First-principles data

Y2NiSiO6 in P2_1 by r2SCAN+U -> magnetic moment per formula unit 0.00 μB